| crystal | symmetry | functional | remark | result |
|---|---|---|---|---|
| W3MnB2C | Cmcm | PBE | - | cell volume (Z = 4) 291.5 Å³ |
| CsK2Au3As2 | R-3m | HSE06 | - | conventional cell volume (hexagonal axes, 24 atoms) 717.4 Å³; volume per atom 29.89 Å³ |
| BiPSe3 | R3c | r2SCAN | - | unit cell volume (hexagonal axes) 908.4 Å³; number of formula units Z 6 |
| In2Cr3O12 | R32 | r2SCAN+U | - | conventional cell volume (hexagonal axes, Z = 3) 897.1 Å³ |
| RbTlCuAuI4 | C2 | r2SCAN+D3(BJ) | - | unit cell volume 603.3 Å³; number of atoms in the cell 16 |
| C7H6P2 | P21 | rVV10 | doubtful: the cell isn't fully relaxed | conventional cell volume 349.8 Å³; number of formula units Z 2 |
| TaRu2 | P63/mmc | PBEsol | - | unit cell volume 88.68 Å³; number of formula units Z 2 |
| LiSnN | P63mc | r2SCAN+rVV10 | - | unit-cell volume 89.88 Å³; number of atoms in the cell 6 |
| CsPd2Sb2 | C2/m | r2SCAN+rVV10 | - | unit cell volume (10 atoms) 296.8 Å³ |
| Ti(CO3)2 | P21/c | r2SCAN | - | unit cell volume (Z = 2) 209.2 Å³; volume per atom 11.62 Å³ |
| Li2PbIn | Fm-3m | PBEsol+D3(BJ) | - | conventional cell volume 298.5 Å³; number of formula units Z 4; volume per atom 18.66 Å³ |
| Ag3Al | R-3m | PBEsol | - | volume of the conventional unit cell (hexagonal axes, 12 atoms) 196.5 Å³ |
| Cr3CoPd12 | P4/mmm | r2SCAN | - | unit cell volume (16 atoms) 234.1 Å³ |
| antiperovskite Y3SnC | - | TM | - | unit cell volume (5 atoms) 114.5 Å³ |
| TiZnCd2In3 | C2/m | HSE06 | - | volume of the conventional unit cell (Z = 2) 310.7 Å³ |
| Ca2SF2 | P-3m1 | PBEsol | - | unit-cell volume (Z = 1) 84.48 Å³ |